First-principles data

Compound & Symmetry & Method & Result \\
\hline
CrB-type strontium monogermanide & - & r2SCAN & cell volume V 230.4 Å³; number of atoms in the cell 8 \\
InGa2AlAs4 & Cm & SevenNet-0 (machine-learned potential) & volume of the conventional unit cell 402.5 Å³; number of formula units Z 2; volume per atom 25.16 Å³ \\
AgInP₂Se₅S & P1, no. 1 & SevenNet-0+D3(BJ) (machine-learned potential) & cell volume V 231.1 Å³; number of atoms in the cell 10; volume per atom 23.11 Å³ \\
MnFe2Pt2Co & P4/mmm & PBEsol & volume of the unit cell (6 atoms) 77.98 Å³ \\